Computed values

Crystal  Symmetry  Functional  Result
Tl2WF6  P21/c  r²SCAN+U  site moments (W) 0.93 μB
RbCeC2O6  C2/c  r²SCAN+U  site moments (Ce) 0.95 μB